Computed values

Al$_3$Ca$_2$Mg$_7$P$_9$ [P6$_3$]; r2SCAN; total spin moment 0.00 μB/formula unit
MnNi [R$\bar{3}$m]; WC; total spin moment 0.00 μB/formula unit
As$_3$PRh$_4$V$_4$ [Pm]; r2SCAN (remark: another spin order may be lower); M$_{tot}$ 4.46 μB per formula unit
Mn$_3$Nb$_2$Sc [P4/mmm]; r2SCAN (remark: doubtful: the run may have ended in a false, metastable or unconverged electronic or spin state); magnetic moment per formula unit 2.02 μB
Cu$_3$Nb$_2$O$_8$ [P$\bar{1}$]; r2SCAN; net magnetic moment 0.00 μB per formula unit
Rh$_3$Te$_4$ [Cmce]; r2SCAN+rVV10; M$_{tot}$ per f.u. 0.00 μB
InKSe$_2$ [I4/mcm]; r2SCAN+rVV10; M$_{tot}$ per f.u. 0.00 μB
Cs$_2$P$_4$SnZn$_3$ [P4$_2$/mcm]; PBE; magnetic moment 0.00 μB per formula unit
IrO$_4$Si [C2]; r2SCAN; magnetic moment per formula unit 0.00 μB
lacunar spinel GaMo$_4$S$_8$ [F$\bar{4}$3m]; LDA; net magnetic moment 0.10 μB per formula unit
Hg$_{13}$Mn$_3$S$_4$ [C2/m]; r2SCAN+rVV10; total magnetic moment 0.00 μB per formula unit
Sr3Ir2NiO9 [P63/mmc]; PBE+U; total magnetic moment 0.00 μB/formula unit
MgNd$_3$O$_{14}$PbSb$_3$ [R$\bar{3}$m]; r2SCAN (remark: 4f moments left out); magnetic moment per formula unit 0.00 μB
K$_2$Mn$_2$OS$_2$ [I4/mmm]; r2SCAN+rVV10; magnetic moment 0.00 μB/formula unit
Cu5MnO4 [P4/mmm]; r2SCAN+U; magnetic moment 0.00 μB per formula unit
Fe$_2$GeSiY [I4mm]; PBEsol+SOC; magnetic moment 0.32 μB per formula unit
chalcocyanite (CuO$_4$S); vdW-DF2 (remark: in its own antiferromagnetic order); magnetic moment 0.00 μB/formula unit
Sr2TaO3N [Cmcm]; r2SCANh; M$_{tot}$ per f.u. 0.00 μB
GaGeMn$_2$Ni$_4$ [P4/mmm]; r2SCAN; net moment per formula unit 9.23 μB
Pa$_3$S$_4$Zr [Pm$\bar{3}$m]; r2SCAN; total magnetic moment per formula unit 0.00 μB
F$_6$ScTl$_3$ [P4/mnc]; r2SCAN; magnetic moment 0.00 μB per formula unit
As$_2$Ba$_2$ILa [P$\bar{3}$m1]; HSE06; total spin moment 0.00 μB per formula unit
Cl$_4$In$_2$O$_2$Zn [C2/m]; vdW-DF-cx; total spin moment 0.00 μB per formula unit
C$_{12}$Cr$_8$La$_{20}$Te$_7$ [Fm$\bar{3}$m]; r2SCAN; net magnetic moment 0.00 μB/formula unit